Q: What does GLLB-SC give for In₆Al₃GaP₁₀ (space group Pm) (biaxially strained by -4.5% in the (100) plane)?
A: The calculated band gap is 1.56 eV.

Task: estimate the hybrid DFT (HSE06) result for ZnScGaO₄ (space group C2/m).
Answer: calculated band gap 4.38 eV

Task: estimate the hybrid DFT (HSE06) result for PuPoO₄ (space group I4₁/amd).
Answer: calculated band gap 2.75 eV

Task: estimate the GW (G₀W₀@r²SCAN) result for La₂HfTiO₄N₂ (space group Pc) (start: r²SCAN).
Answer: calculated band gap 3.59 eV

Task: estimate the DFT (r2SCAN) result for BeZn₂CdSe₄ (space group P4̄2m).
Answer: calculated band gap 1.97 eV

Q: What does DFT (PBEsol) give for Sc₂HfInC (space group P4/mmm) (uniaxially strained by +1.5% along [110], zero transverse strain)?
A: The calculated band gap is 0.00 eV.

Task: estimate the hybrid DFT (HSE06) result for MgSe2 (space group Pnnm).
Answer: calculated band gap 2.08 eV

Q: What does DFT (r2SCAN) give for rubidium hydroxide (space group P2₁/m)?
A: The calculated band gap is 3.91 eV.

Q: What does DFT (LDA) give for Li₂BiIO₆ (space group Fm3̄m)?
A: The calculated band gap is 0.39 eV.

Q: What does hybrid DFT (HSE06) give for Cs₄RbPu₃O₁₂ (space group I4/mmm)?
A: The calculated band gap is 2.12 eV.

Task: estimate the DFT (r2SCAN) result for Y3N2 (space group R-3m).
Answer: calculated band gap 0.00 eV

Q: What does hybrid DFT (HSE06) give for CeSeBr (space group P2₁/c)?
A: The calculated band gap is 3.24 eV.

Task: estimate the hybrid DFT (HSE06) result for CeSbO₄Cl (space group C2/m).
Answer: calculated band gap 2.88 eV

Q: What does hybrid DFT (HSE06) give for K₃Y₂PaTe₆ (space group C2/m)?
A: The calculated band gap is 0.00 eV.

Q: What does hybrid DFT (HSE06) give for Sc₂Sn₂O₇ (space group C2/m)?
A: The calculated band gap is 4.63 eV.

Task: estimate the hybrid DFT (HSE06) result for Sc₄SeS₅ (space group Cm).
Answer: calculated band gap 1.71 eV